Compound	Space group	Functional	Result
SrTi2ZrO6	P4/mmm	GGA-PBE	unit cell volume (10 atoms) 118.1 Å³
LiNaAg2Se2	P-3m1	r²SCAN	unit cell volume 123.2 Å³; number of formula units Z 1
LiZnGa	P63/mmc	r²SCAN	unit cell volume (Z = 2) 93.24 Å³
InGeSe	R-3m, No. 166	r²SCAN+rVV10	unit cell volume (hexagonal axes) 490.9 Å³; number of formula units Z 6; volume per atom 27.27 Å³